crystal	space group	system	theory	result	expt.
Sc2GaN3	I4/mmm	uniaxially strained by -3% along [001]	DFT-PBEsol	mh* (harmonic average over directions) 0.360 m₀; Voigt–Reuss–Hill shear modulus 147.2 GPa; isotropic Young's modulus in the Voigt–Reuss–Hill (VRH) scheme 360.9 GPa; C11 393.3 GPa; C12 62.06 GPa	-
HfSnSe2Te2	Pm	nanosheet, N = 2 layers	r²SCAN+D3(BJ)	cleaving energy 0.30 J/m²	-
SiH2S	C2/m	-	r²SCAN+D4	V/N 15.3 Å³ per atom	-
KZnSb	P-6m2	gap: HSE06, wavelength: 589, thickness: 500	an independent-particle absorption spectrum with spin-orbit coupling (PBE, with HSE06's shift)	calculated absorption onset offset E_onset − Eg including SOC 0.19 eV; spread in the absorption edge across light polarizations with SOC 1.54 eV; absorption coefficient at 589 nm with SOC 14.61 per μm; solar cell efficiency limit η_max at 500 nm absorber thickness including spin-orbit interaction 26.3 %; index of refraction at λ = 589 nm with spin–orbit interaction 3.28; birefringence at 589 nm with SOC 1.275	-
LiBeBr3	C2/m	-	r²SCAN+rVV10	static dielectric constant ε0 7.9	-
CaMg2P2	P-3m1	-	DFT-r2SCAN	net magnetization 0.00 μB/atom	-
AcBi2O4Br	P4/mmm	-	DFT-r2SCAN	V/N 19.3 Å³ per atom	-
Ba4N2HI	R-3m	-	r²SCAN+rVV10	V/N 27.3 Å³ per atom	-
InScN2	P3m1	-	PBE0	calculated band gap 3.18 eV	-
HfMoCO	P3m1	-	DFT-PBEsol	C13 142.6 GPa; C33 558.5 GPa; C44 109.0 GPa; orientationally averaged unscreened plasma frequency 2.469 eV; intraband plasma energy for polarisation parallel to the basal plane 2.954 eV; intraband plasma frequency ωp (E ∥ c) 0.917 eV	-
tetragonal perovskite BaTiO3	-	-	r²SCAN+rVV10	heat of formation -3.49 eV/atom	formation enthalpy -1647 kJ/mol (298 K)
NaLaO(OH)2	P-1	-	HSE06, of the electrons alone, at long wavelengths	n_max − n_min 0.098; optical index n 1.727	-